Computed values

Formula  Space group  Functional  Result
Si4 Ta1 Zr3  Pm  DFT (r2SCAN)  unit cell volume (8 atoms) 135.5 Å³
Li2Ga2S3Se  C2  DFT-PBEsol  conventional cell volume 327.7 Å³; number of formula units Z 2
B2 La1 O10 Si2 Y1  Pc  hybrid DFT (HSE06)  cell volume 353.6 Å³; number of formula units Z 2
As2 B4 P1 Sb1  Pmm2  DFT-PBEsol  unit cell volume 111.9 Å³; number of atoms in the cell 8
Co1 Ru1 Si2  R3  DFT (r2SCAN)  unit cell volume (hexagonal axes) 576.5 Å³; number of atoms in the cell 48; volume per atom 12.01 Å³
Ca2 La1 O6 Ta1  I4/m  PET-OMat-S (machine-learned potential)  volume of the unit cell 295.7 Å³; number of formula units Z 2
Al3 As4 Bi3 In4  R3m  DFT-PBEsol  cell volume (hexagonal axes, Z = 3) 1247 Å³
Al3 Ni2 Y1  P6/mmm  DFT-PBE  cell volume V 95.88 Å³; number of atoms in the cell 6; volume per atom 15.98 Å³
Ge6 Ir7 Ti4  Im-3m  DFT (r2SCAN)  unit cell volume (34 atoms) 515.4 Å³
Cr3 Mo1 Nb2  R-3m  r2SCAN+rVV10  volume of the unit cell (hexagonal axes) 261.4 Å³; number of atoms in the cell 18
SrSbF5  Pbcm  DFT (r2SCAN)  unit cell volume 433.2 Å³; number of atoms in the cell 28
Ge1 Ni2 Si1 Sr2  P4mm  DFT (r2SCAN)  conventional cell volume 144.1 Å³; number of formula units Z 1
Mg1 Mn1 Si1  P4/nmm  DFT (r2SCAN)  conventional cell volume (Z = 2) 100.2 Å³
O4 P1 Sn1  P21/c  DFT (r2SCAN)  unit cell volume 644.6 Å³; number of formula units Z 8
Au1 Ga1 Te3  P-1  PET-OMat-S (machine-learned potential)  unit cell volume 327.7 Å³; number of atoms in the cell 10
Y4Se3STe2  C2  SevenNet-l3i5 (machine-learned potential)  cell volume V 641.9 Å³; number of atoms in the cell 20; volume per atom 32.10 Å³